Computed values

According to r2SCAN with HSE06 band edges, C vacancy in RbC4N5 (P21/c) (site 4e at 0.45 0.74 0.65, in equilibrium with the phases into which the crystal would decompose) has a defect formation energy E^f for a mid-gap Fermi level of 1.75 eV.
According to r2SCAN+rVV10 with HSE06 band edges, Ge_{In} in CdIn2GeAs4 (#121) (at the chemical potential limit most favorable to the defect) has a defect formation energy E^f for a mid-gap Fermi level of 0.08 eV.
At the r2SCAN+rVV10 with HSE06 band edges level, V_{Sb} in InAlSb2 (#122) (at the chemical potential limit most favorable to the defect) (remark: further charges may be stable) shows a defect formation energy E^f for a mid-gap Fermi level of 2.54 eV.
According to r2SCAN with HSE06 band edges, Y_{i} in zircon-type YPO4 (at the chemical potential limit most favorable to the defect) has a defect formation energy E^f for a mid-gap Fermi level of 6.32 eV.
According to r2SCAN with HSE06 band edges, O_{F} in BaZn(BO3)F (#174) (at the chemical potential limit most favorable to the defect) has a defect formation energy E^f for a mid-gap Fermi level of 0.20 eV.
At the r2SCAN with HSE06 band edges level, F_{O} in Cs2SO4 (#62) (4c site (0.44, 0.25, 0.59), most favorable growth conditions for this defect) shows a defect formation energy E^f for a mid-gap Fermi level of 0.98 eV.
According to r2SCAN with HSE06 band edges, Cr_{Ga} in Ga3Al2P3S3 (#25) (2h site at (0.5, 0.17, 0.49), under the most favorable growth conditions for the defect) has a defect formation energy E^f for a mid-gap Fermi level of 1.29 eV.
At the r2SCAN with HSE06 band edges level, La_{Sr} in SrGa2O4 (#14) (site 4e, (x, y, z) = (0.46, 0.74, 0.15), μ limit with the lowest defect E_form) shows a defect formation energy E^f for a mid-gap Fermi level of -0.94 eV.
According to r2SCAN+rVV10 with HSE06 band edges, F on O's site in β-PbO (Pbcm) (in the growth that favours it most) (remark: further charges may be stable) has a defect formation energy E^f for a mid-gap Fermi level of -0.32 eV.
At the r2SCAN with HSE06 band edges level, V_{Y} in Y3ScO6 (#148) (at the chemical potential limit most favorable to the defect) shows a defect formation energy E^f for a mid-gap Fermi level of 1.81 eV.
At the r2SCAN with HSE06 band edges level, P_{C} in MgB2C2 (#64) (8f position, fractional coordinates 0, 0.08, 0.77, synthesis conditions most favouring the defect) shows a defect formation energy E^f for a mid-gap Fermi level of 2.31 eV.
At the r2SCAN+rVV10 with HSE06 band edges level, Ge_{Sb} in KSb (#14) (site 4e, (x, y, z) = (0.32, 0.6, 0.29), μ limit with the lowest defect E_form) shows a defect formation energy E^f for a mid-gap Fermi level of 0.50 eV.
According to r2SCAN with HSE06 band edges, V_{O} in Pb2(SO4)F2 (#15) (8f position, fractional coordinates -0.01, 0.26, 0.61, synthesis conditions most favouring the defect) (remark: further charges may be stable) has a defect formation energy E^f for a mid-gap Fermi level of 0.74 eV.
At the r2SCAN with HSE06 band edges level, Ca_{Ge} in Ca5Ge3O11 (#2) (2i site at (0.45, 0.43, 0.27), under the growth conditions most favorable for the defect) (remark: further charges may be stable) shows a defect formation energy E^f for a mid-gap Fermi level of 2.87 eV.
At the r2SCAN+rVV10 with HSE06 band edges level, interstitial Pb in rock-salt PbSe (Fm-3m) (in the growth that favours it most) (remark: further charges may be stable) shows a defect formation energy E^f for a mid-gap Fermi level of 1.91 eV.
According to r2SCAN with HSE06 band edges, Li_{i} in LiScO2 (#141) (at the chemical potential limit most favorable to the defect) (remark: further charges may be stable) has a defect formation energy E^f for a mid-gap Fermi level of -0.53 eV.
According to r2SCAN with HSE06 band edges, F_{O} in Rh2O3(II)-type Ga2O3 (4c site (0, 0.95, 0.25), most favorable growth conditions for this defect) has a defect formation energy E^f for a mid-gap Fermi level of -0.85 eV.
At the r2SCAN with HSE06 band edges level, Cl_{O} in CrVO4-type InPO4 (8f position, fractional coordinates 0, 0.25, 0.06, synthesis conditions most favouring the defect) shows a defect formation energy E^f for a mid-gap Fermi level of 1.26 eV.
According to r2SCAN+rVV10 with HSE06 band edges, Sn_{Sb} in Ge3Sb2O9 (#176) (at the chemical potential limit most favorable to the defect) has a defect formation energy E^f for a mid-gap Fermi level of 1.48 eV.
According to r2SCAN with HSE06 band edges, V_{Mg} in MgSiAsP (#9) (at the chemical potential limit most favorable to the defect) (remark: further charges may be stable) has a defect formation energy E^f for a mid-gap Fermi level of 2.15 eV.
At the r2SCAN+rVV10 with HSE06 band edges level, F on Te's site in MgCd3Te4 (I-42m) (in the growth that favours it most) shows a defect formation energy E^f for a mid-gap Fermi level of 2.16 eV.
At the r2SCAN with HSE06 band edges level, N_{O} in Ca2BiO2(AsO4) (#36) (Wyck. 4a, frac. coords. 0 0.18 0.76, most defect-favoring growth limit) shows a defect formation energy E^f for a mid-gap Fermi level of 2.56 eV.
At the r2SCAN+rVV10 with HSE06 band edges level, Re_{W} in WMoS4 (#187) (at the chemical potential limit most favorable to the defect) shows a defect formation energy E^f for a mid-gap Fermi level of 0.68 eV.
According to r2SCAN with HSE06 band edges, V_{N} in beta-SrCN2 (#166) (at the chemical potential limit most favorable to the defect) has a defect formation energy E^f for a mid-gap Fermi level of 0.22 eV.
According to r2SCAN with HSE06 band edges, V_{O} in tetragonal WO3 (#130) (4c site (0.25, 0.25, 0.5), most favorable growth conditions for this defect) (remark: further charges may be stable; The perfect crystal gains by a distortion that a defect or a carrier set off in the larger supercell, so it is probably unstable at 0 K, and these numbers are for the undistorted form) has a defect formation energy E^f for a mid-gap Fermi level of -2.22 eV.
At the r2SCAN with HSE06 band edges level, Sn_{Bi} in Ba2LaBiO6 (#12) (at the chemical potential limit most favorable to the defect) shows a defect formation energy E^f for a mid-gap Fermi level of 0.70 eV.
According to r2SCAN+rVV10 with HSE06 band edges, Er_{Sb} in SbAs3Se6 (#11) (at the chemical potential limit most favorable to the defect) has a defect formation energy E^f for a mid-gap Fermi level of 0.41 eV.
According to r2SCAN with HSE06 band edges, N_{O} in low-temperature La2WO6 (Wyck. 4a, frac. coords. 0.0 0.29 0.82, most defect-favoring growth limit) has a defect formation energy E^f for a mid-gap Fermi level of 1.64 eV.
At the r2SCAN with HSE06 band edges level, Fe_{Zn} in 6H-ZnS (2b site (1/3, 2/3, 0.83), under the growth conditions most favorable for the defect) (remark: further charges may be stable) shows a defect formation energy E^f for a mid-gap Fermi level of 0.26 eV.
According to r2SCAN with HSE06 band edges, Li_{Zn} in MgZn3Se4 (#121) (defect at 4d (0, 0.5, 0.25), synthesis conditions under which it forms most readily) (remark: further charges may be stable) has a defect formation energy E^f for a mid-gap Fermi level of 0.04 eV.
According to r2SCAN+rVV10 with HSE06 band edges, V_{P} in BaP4Te2 (#62) (4c site (0.38, 0.25, 0.12), most favorable growth conditions for this defect) (remark: further charges may be stable) has a defect formation energy E^f for a mid-gap Fermi level of 1.23 eV.
At the r2SCAN+rVV10 with HSE06 band edges level, V_{Sb} in Ge2Sb2Se5 (#164) (at the chemical potential limit most favorable to the defect) (remark: Its formation energy is below zero at every Fermi level, so either the crystal takes up this defect in bulk, or a competing phase that would limit it isn't listed) shows a defect formation energy E^f for a mid-gap Fermi level of -1.05 eV.